First-principles data

According to r2SCAN with HSE06 band edges, N on O's site in UO2Cl2 (space group Pnma) (site 4c at 0.33 0.25 0.29, in equilibrium with the phases into which the crystal would decompose) (remark: further charges may be stable) has a formation energy with Fermi level in mid gap of 4.14 eV. At the r2SCAN with HSE06 band edges level, Eu on the Bi site (EuBi) in BiGaTeO6 (space group P312) (at the chemical potential limit most favorable to the defect) (remark: further charges may be stable; Its formation energy is below zero at every Fermi level, so either the crystal takes up this defect in bulk, or a competing phase that would limit it isn't listed) shows a formation energy with Fermi level in mid gap of -0.13 eV. According to r2SCAN with HSE06 band edges, a S antisite on the B site (SB) in BaBiBS4 (space group C2/m) (at the chemical potential limit most favorable to the defect) has a formation energy with Fermi level in mid gap of 0.89 eV. At the r2SCAN with HSE06 band edges level, Si on the Al site (SiAl) in chalcopyrite Ga0.5Al0.5N (at the chemical potential limit most favorable to the defect) shows a formation energy with Fermi level in mid gap of -0.53 eV.